{"compound": "Sn2Zr3S8", "space_group": "C2/m", "method": "HSE06 + SOC", "intrinsic σ/τ at 600 K [×10¹⁸ per Ω m s]": 0.00027, "intrinsic σ/τ at 900 K [×10¹⁸ per Ω m s]": 0.014}
{"compound": "Cu2Bi2O2TeSe", "space_group": "P4mm", "method": "HSE06 + SOC", "intrinsic σ/τ at 600 K [×10¹⁸ per Ω m s]": 0.87, "intrinsic σ/τ at 900 K [×10¹⁸ per Ω m s]": 3.2}
{"compound": "InAsS", "space_group": "P2_1/m", "method": "r2SCAN + SOC", "remark": "The undoped crystal's own electrons and holes change the coefficient by 10 μV/K or more up to 10²⁰ per cm³ at 300 K, up to 10²⁰ at 600 K and up to 10²⁰ at 900 K, and the second set's often at heavier doping and lower temperature too. Those values, of which some even have their sign reversed, hang on the overlap, and on giving electrons and holes the same relaxation time. r2SCAN can close a real gap. HSE06 gives these bands no gap", "undoped electrical conductivity normalised by relaxation time τ (third principal axis, 300 K) [×10¹⁸ per Ω m s]": 13, "undoped electrical conductivity normalised by relaxation time τ (third principal axis, 600 K) [×10¹⁸ per Ω m s]": 16, "undoped electrical conductivity normalised by relaxation time τ (third principal axis, 900 K) [×10¹⁸ per Ω m s]": 21}
{"compound": "SnMgAg2Se4", "space_group": "I-4", "method": "r2SCAN + SOC", "remark": "The undoped crystal's own electrons and holes change the coefficient by 10 μV/K or more up to 10¹⁹ per cm³ at 900 K, and the second set's often at heavier doping and lower temperature too. Those values hang on the gap, and on giving electrons and holes the same relaxation time. r2SCAN usually makes a gap too narrow. HSE06 gives these bands a gap of 1.27 eV", "intrinsic a-axis conductivity normalised by the relaxation time τ at 600 K [×10¹⁸ per Ω m s]": 0.0029, "intrinsic a-axis conductivity normalised by the relaxation time τ at 900 K [×10¹⁸ per Ω m s]": 0.063, "undoped conductivity σ along lattice vector c divided by scattering time τ at 600 K [×10¹⁸ per Ω m s]": 0.0032, "undoped conductivity σ along lattice vector c divided by scattering time τ at 900 K [×10¹⁸ per Ω m s]": 0.068}
{"compound": "ZnCaSi", "space_group": "P6_3/mmc", "method": "HSE06 + SOC", "intrinsic σ/τ at 300 K [×10¹⁸ per Ω m s]": 22, "intrinsic σ/τ at 600 K [×10¹⁸ per Ω m s]": 27, "intrinsic σ/τ at 900 K [×10¹⁸ per Ω m s]": 35}
{"compound": "AgInTe2", "space_group": "Pna21", "method": "HSE06 + SOC", "intrinsic a-axis conductivity normalised by the relaxation time τ at 600 K [×10¹⁸ per Ω m s]": 0.00070, "intrinsic a-axis conductivity normalised by the relaxation time τ at 900 K [×10¹⁸ per Ω m s]": 0.019, "σb/τ (undoped, 600 K) [×10¹⁸ per Ω m s]": 0.00067, "σb/τ (undoped, 900 K) [×10¹⁸ per Ω m s]": 0.019, "undoped conductivity σ along lattice vector c divided by scattering time τ at 600 K [×10¹⁸ per Ω m s]": 0.00076, "undoped conductivity σ along lattice vector c divided by scattering time τ at 900 K [×10¹⁸ per Ω m s]": 0.022}
{"compound": "AuAsO3", "space_group": "C2/m", "method": "HSE06 + SOC", "intrinsic σ/τ at 300 K [×10¹⁸ per Ω m s]": 0.0043, "intrinsic σ/τ at 600 K [×10¹⁸ per Ω m s]": 0.20, "intrinsic σ/τ at 900 K [×10¹⁸ per Ω m s]": 0.90}
{"compound": "GaRh2Nb2Sb", "space_group": "I-42d", "method": "r2SCAN + SOC", "remark": "The undoped crystal's own electrons and holes change the coefficient by 10 μV/K or more up to 10¹⁸ per cm³ at 600 K and up to 10¹⁹ at 900 K, and the second set's often at heavier doping and lower temperature too. Those values, of which some even have their sign reversed, hang on the gap, and on giving electrons and holes the same relaxation time. HSE06 gives these bands a gap of 0.91 eV", "intrinsic a-axis conductivity normalised by the relaxation time τ at 300 K [×10¹⁸ per Ω m s]": 0.00011, "intrinsic a-axis conductivity normalised by the relaxation time τ at 600 K [×10¹⁸ per Ω m s]": 0.049, "intrinsic a-axis conductivity normalised by the relaxation time τ at 900 K [×10¹⁸ per Ω m s]": 0.51, "undoped conductivity σ along lattice vector c divided by scattering time τ at 300 K [×10¹⁸ per Ω m s]": 3.8e-05, "undoped conductivity σ along lattice vector c divided by scattering time τ at 600 K [×10¹⁸ per Ω m s]": 0.022, "undoped conductivity σ along lattice vector c divided by scattering time τ at 900 K [×10¹⁸ per Ω m s]": 0.25}